Within GGA-PBEsol, SrIn2 in P63/mmc is found to have a volume of the conventional unit cell (Z = 2) of 172.1 Å³.
Y3NiPd2 in P4/mmm was studied in r2SCAN meta-GGA, where its volume of the conventional unit cell equals 124.0 Å³ and its number of atoms in the cell equals 6.
Within r2SCAN meta-GGA, LaAgNb4O12 in Pmc21 is found to have a volume of the conventional unit cell (36 atoms) of 488.2 Å³ and a volume per atom of 13.56 Å³.
Within r2SCAN meta-GGA, MnZnCd2In3 in C2/m is found to have a volume of the conventional unit cell of 311.7 Å³, a number of atoms in the cell of 14 and a volume per atom of 22.26 Å³.